Computed values

orthorhombic Hf7 In4 Ir2 Pt7 (Amm2, no. 38); the learned potential PET-MAD, at its own relaxed structure and not DFT's; V_atom (MLIP) 18.69 Å³/atom; formation energy calculated with a machine-learned force field (MLFF) -0.876 eV per atom; machine-learning force field (MLFF) energy above rival phases 125 meV/atom